Calculated properties

[r²SCAN+U] Cs2UCl4F2 (P-1): DOS effective mass md* of the conduction band = 26 m0, 300 K effective density of conduction-band states NC = 3.3e+21 cm^-3, energy offset of the next same-spin conduction band = 0.00 eV, absolute energy difference between the majority- and minority-spin conduction band edges = 0.66 eV, hole DOS effective mass = 13 m0, effective density of states in the valence band at room temperature = 1.2e+21 cm^-3
[hybrid DFT (HSE06)] Ge3Si11 (#160), +2.4% strain along [1-100], no Poisson relaxation (remark: without LO-TO splitting): highest phonon wavenumber at q = 0 (without LO–TO splitting) = 504 cm-1
[OFR2] Ba3PtAu2As3 (R32): volume = 26.3 Å^3/atom
[r²SCAN+rVV10] α-SnS (#62): √⟨u²⟩ per Cartesian component for Sn at 298 K = 0.125 angstrom, √⟨u²⟩ per Cartesian component for S at 298 K = 0.118 angstrom
[DFT (r2SCAN)] Pt3Ge5 (Pm): density = 11.08 g/cm3, signed distance to the hull of all other phases (positive above) = 35 meV/atom, cohesive energy Ec = 4.90 eV per atom, Fermi-level density of states = 0.28 per eV per atom
[AM05] Ti4GaB2S (P-6m2): average DOS within approximately ±0.2 eV of the Fermi level = 0.538 states/eV per atom
[r²SCAN+rVV10] FrAuPaTe3 (Cmcm): magnitude of the spin contribution to the protactinium magnetic moment in the presence of SOC = 0.98 μB
[DFT (r2SCAN)] Ba6Sr2Pd (#225): ⟨V_Bader⟩(Ba) = 51.9 Å3, ⟨V_Bader⟩(Sr) = 86.3 Å3, ⟨V_Bader⟩(Pd) = 45.5 Å3
[DFT (r2SCAN)] Zr2TiNbO (#123): zirconium 4d density of states at the Fermi energy per eV per zirconium atom = 0.62, titanium 3d density of states at the Fermi energy per eV per titanium atom = 0.97, niobium 4d density of states at the Fermi energy per eV per niobium atom = 0.97, oxygen 2p density of states at the Fermi energy per eV per oxygen atom = 0.021
[r²SCAN+rVV10] Ba2YInS5 (#36): bulk modulus B0 = 44 GPa
[DFT (r2SCAN)] V2IrC (#160): ⟨V_Bader⟩(V) = 8.5 Å3, ⟨V_Bader⟩(Ir) = 18.7 Å3, ⟨V_Bader⟩(C) = 9.8 Å3
[PET-OMat-S (machine-learned potential)] Hf2RuZn (P4/mmm): formation energy = -0.47 eV per atom
[Boltzmann equation in r²SCAN] SrZnO2 (#62): wave-like tunneling fraction of the lattice thermal conductivity at room temperature from the Boltzmann transport equation with r2SCAN = 6.28 %, max/min LTC anisotropy at room temperature (DFT-r2SCAN + BTE) = 1.67, lowest directional κL at room temperature (r2SCAN, phonon BTE) = 3.90 W/(m·K), ⟨Γ/ω⟩ (phonon BTE, r2SCAN, 300 K) = 2.69 %, average lattice thermal conductivity at room temperature from the Boltzmann transport equation with r2SCAN = 5.23 W/(m·K), average lattice thermal conductivity at room temperature for a grain size of 20 nm (r2SCAN) = 2.7 W/(m·K)
[r²SCAN with HSE06 band edges] Mg2GeSiN4 (#31), substitutional manganese impurity at the magnesium site (MnMg): luminescence band width at room temperature for capture of an electron by the defect with charge +1 = 0.58 eV
[DFT (r2SCAN)] La2ScIn2 (#127): antiferromagnetic ordering temperature = 27 K, mean-field critical temperature = 42 K, Curie-Weiss temperature θCW = 26 K, energy span of the magnon dispersion = 54 meV
[r²SCAN+SOC] Pb7S5Se2 (#166) (remark: doubtful: the gap is so narrow that the bands may be crossed or inverted): calculated minimum vertical band gap = 0.138 eV
[DFT (r2SCAN)] AgTi2Se4 (#10): bulk modulus B0 = 54 GPa
[perturbation theory (r²SCAN)] Ag2CdGeTe4 (#82), temperature: 300, bands: hse06, carriers: electrons, doping: 19: ε_inf specified in the AMSET settings = 11.7
[r²SCAN+U] CaCrP2O7 (#14): electron effective mass me* at 3° from the (001) normal = 2.5 m0, electron mass 3° off the a-axis = 9.2 m0
[r²SCAN+rVV10 with HSE06 band edges] beta-HgS (F-43m), F on S's site, in the growth that favours it most: formation energy for EF in the middle of the band gap = 0.30 eV
[r²SCAN+U] BaNi2(AsO4)2 (R-3), (0001) surface, ending in half a plane of Ba over O: surface formation energy = 0.60 J/m2
[GFN1-xTB (tight binding)] NbWSe4 (#6) (remark: without LO-TO splitting): highest phonon wavenumber at q = 0 (without LO–TO splitting) = 292 cm-1
[r²SCAN+rVV10] Sb2OF8 (#13): ⟨V_Bader⟩(Sb) = 8.8 Å3, ⟨V_Bader⟩(O) = 15.9 Å3, ⟨V_Bader⟩(F) = 14.5 Å3
[r²SCAN+U] LiTi2O4 (#10): 3d orbital population per Ti atom (occupied states) = 2.0, DOS-weighted average of E − EF over occupied Ti 3d states = -5.31 eV, 2p orbital population per O atom (occupied states) = 5.0, DOS-weighted average of E − EF over occupied O 2p states = -5.60 eV